First-principles data

According to PBE+D4, rock-salt MgSe [Fm-3m] has a unit cell volume of 165.2 Å³ and a number of formula units Z of 4.
According to PET-OMAD-S (machine-learned potential), ScTaAl2As2 [F222] has a unit cell volume (Z = 4) of 399.5 Å³.
At the r²SCAN level, zincblende magnesium telluride shows a unit cell volume of 270.4 Å³ and a number of formula units Z of 4.
According to r²SCAN, SrSi₂O₅ [Cmce] has a unit cell volume of 656.0 Å³, a number of formula units Z of 8 and a volume per atom of 10.25 Å³.
According to GFN1-xTB (tight binding), In₄GaAlN₆ [P3m1] has a unit cell volume of 188.4 Å³, a number of atoms in the cell of 12 and a volume per atom of 15.70 Å³.
At the PBEsol level, La3InSi [Pm-3m] shows a unit cell volume of 176.9 Å³, a number of formula units Z of 1 and a volume per atom of 35.38 Å³.
According to SevenNet-0 (machine-learned potential), BeHg₄S₅ [I4̄] has a unit cell volume (Z = 2) of 476.2 Å³.
At the r²SCAN level, LaAuF₆ [Fm3̄m] shows a unit cell volume (32 atoms) of 692.0 Å³.
According to HSE06, SrLaSbS [R3m] has a unit cell volume (hexagonal axes, Z = 3) of 380.2 Å³ and a volume per atom of 31.68 Å³.
At the LDA level, ZrNi₂Si₂ [I4/mmm] shows a unit cell volume of 131.7 Å³, a number of atoms in the cell of 10 and a volume per atom of 13.17 Å³.
According to HSE06, InAlP₂ [I4̄2d] has a unit cell volume of 366.1 Å³ and a number of formula units Z of 4.
According to r²SCAN, BaSrCeO₄ [Pmc2₁] has a unit cell volume of 244.7 Å³ and a number of formula units Z of 2.